C6H8N10O10 (space group P-1, no. 2) / r²SCAN+D3(BJ) / unit-cell volume: 335.2 Å³ / number of atoms in the cell: 34